First-principles data

Q: What does r2SCAN give for Al₂Pd₆Ge (#136)?
A: The shortest Pd–Ge bond length is 2.50 Å and the shortest Pd–Al bond length is 2.58 Å.

Q: What does r2SCAN give for V4WIr5 (P4/mmm)?
A: The shortest V–Ir bond length is 2.65 Å and the closest W–W contact distance is 2.75 Å.

Task: estimate the r2SCAN result for CaGeP (#129).
Answer: shortest Ge–P bond length 2.25 Å and shortest Ca–P bond length 2.88 Å

Task: estimate the r2SCAN result for Zn₂Na₁₄S₉ (#147).
Answer: shortest Zn–S bond length 2.40 Å and shortest Na–S bond length 2.74 Å

Q: What does r2SCAN give for Ca₃Sr₂Ba₃ (#59)?
A: The shortest Ba–Ca bond length is 4.12 Å, the closest Ca–Ca contact distance is 4.16 Å, the shortest Ba–Sr bond length is 4.17 Å and the shortest Sr–Ca bond length is 4.17 Å.

Q: What does r²SCAN+rVV10 give for Fe₂Ra₄S₄I₅ (#87)?
A: The shortest Fe–S bond length is 2.27 Å, the shortest Ra–S bond length is 3.28 Å and the shortest Ra–I bond length is 3.62 Å.

Task: estimate the r2SCAN result for Zn₄AgBa₂Ge₃ (#115).
Answer: shortest Zn–Ge bond length 2.58 Å, shortest Ag–Zn bond length 2.64 Å and shortest Ba–Ge bond length 3.43 Å

Task: estimate the r2SCAN result for FeMgY₃ (#12).
Answer: closest Fe–Fe contact distance 2.37 Å, shortest Y–Fe bond length 2.88 Å and closest Mg–Mg contact distance 3.33 Å

Q: What does r²SCAN+U give for WCr₂F₈ (#2)?
A: The shortest W–F bond length is 1.94 Å and the shortest Cr–F bond length is 2.00 Å.

Q: What does r2SCAN give for In₃MgSc₄ (#51)?
A: The shortest Sc–In bond length is 3.10 Å and the shortest Sc–Mg bond length is 3.12 Å.

Task: estimate the r2SCAN result for Pt₂Pd₃Fe₄ (#12).
Answer: shortest Fe–Pt bond length 2.64 Å and shortest Fe–Pd bond length 2.65 Å

Task: estimate the r2SCAN result for Ba5Ga4 (C2/m).
Answer: closest Ga–Ga contact distance 2.48 Å and shortest Ba–Ga bond length 3.37 Å

Q: What does r2SCAN give for AlZnY (#62)?
A: The shortest Zn–Al bond length is 2.58 Å and the shortest Y–Zn bond length is 3.05 Å.

Task: estimate the r2SCAN result for Al₃AgSr (#107).
Answer: shortest Ag–Al bond length 2.65 Å and shortest Sr–Al bond length 3.33 Å

Task: estimate the r2SCAN result for Zn₂PdY (#63).
Answer: shortest Pd–Zn bond length 2.64 Å and shortest Y–Pd bond length 2.80 Å

Task: estimate the r²SCAN+U result for TaPuBa₂O₆ (#12).
Answer: shortest Ta–O bond length 2.00 Å, shortest Pu–O bond length 2.32 Å and shortest Ba–O bond length 2.72 Å

Q: What does r²SCAN+rVV10 give for C₄H₇CdIN₂OS₂ (#14)?
A: The shortest H–I bond length is 2.58 Å.

Task: estimate the r²SCAN+rVV10 result for C30H22N8O2 (P-1).
Answer: shortest H–O bond length 0.98 Å, shortest C–H bond length 1.08 Å and shortest C–N bond length 1.31 Å

Q: What does r²SCAN+rVV10 give for Ag₃Ru(NH₃)₆(CN)₆·2H₂O (#2)?
A: The shortest O–H bond length is 0.97 Å, the shortest N–H bond length is 1.02 Å, the shortest C–N bond length is 1.16 Å, the shortest Ag–C bond length is 2.04 Å and the shortest Ru–N bond length is 2.10 Å.

Q: What does r²SCAN+rVV10 give for Y₈GeSb₃Te₄ (#166)?
A: The shortest Y–Ge bond length is 2.90 Å, the shortest Y–Sb bond length is 3.02 Å and the shortest Y–Te bond length is 3.11 Å.

Q: What does r2SCAN give for Fe2As (P4/nmm)?
A: The closest Fe–Fe contact distance is 2.49 Å and the shortest Fe–As bond length is 2.50 Å.

Q: What does r2SCAN give for TcFrF₈ (#129)?
A: The shortest Tc–F bond length is 1.89 Å and the shortest Fr–F bond length is 3.23 Å.

Q: What does r²SCAN+rVV10 give for RhBa₄AsI₂ (#10)?
A: The shortest Ba–Rh bond length is 3.06 Å, the shortest Ba–As bond length is 3.20 Å and the shortest Ba–I bond length is 3.63 Å.

Task: estimate the r²SCAN+rVV10 result for HgGdCsS₃ (#63).
Answer: shortest Hg–S bond length 2.47 Å, shortest Gd–S bond length 2.81 Å and shortest Cs–S bond length 3.48 Å